{"compound": "ordered GaP0.875As0.125", "space_group": "F-43m", "method": "DFT-r2SCAN", "cell volume (64 atoms) [Å³]": 1315, "volume per atom [Å³]": 20.55}
{"compound": "ordered W0.5Mo0.5Rh", "space_group": "I4/mmm", "method": "rMS-RPBEl", "volume of the conventional unit cell (8 atoms) [Å³]": 116.2}
{"compound": "B1 strontium telluride", "method": "DFT (LDA)", "unit-cell volume [Å³]": 279.7, "number of formula units Z": 4}
{"compound": "Mg2LaMnAl2", "space_group": "Cmcm", "method": "DFT-PBE", "unit cell volume [Å³]": 529.0, "number of atoms in the cell": 24, "volume per atom [Å³]": 22.04}
{"compound": "BaWS4", "space_group": "I4_1/a", "method": "vdW-DF3-opt1", "unit-cell volume [Å³]": 663.4, "number of atoms in the cell": 24}
{"compound": "TaPt3", "space_group": "Pm-3m", "method": "SevenNet-l3i5 (machine-learned potential)", "volume of the unit cell [Å³]": 64.07, "number of formula units Z": 1}
{"compound": "SiC", "space_group": "Imm2", "method": "DFT (LDA)", "volume of the unit cell [Å³]": 147.4, "number of formula units Z": 6, "volume per atom [Å³]": 12.29}
{"compound": "Hf2SSe3", "space_group": "P-1", "method": "rVV10", "unit-cell volume [Å³]": 308.5, "number of formula units Z": 2}
{"compound": "CdSnBi2", "space_group": "I-42d", "method": "DFT-PBEsol", "unit cell volume (Z = 4) [Å³]": 599.6}
{"compound": "Sc12Fe6In", "space_group": "Im-3", "method": "DFT-r2SCAN", "unit cell volume [Å³]": 754.3, "number of atoms in the cell": 38}
{"compound": "Pd4NiAgIn6", "space_group": "I4/mmm", "method": "DFT-PBEsol", "cell volume V (24 atoms) [Å³]": 411.1}
{"compound": "ScCu4In", "space_group": "F-43m", "method": "DFT-PBEsol", "volume of the unit cell [Å³]": 339.1, "number of formula units Z": 4}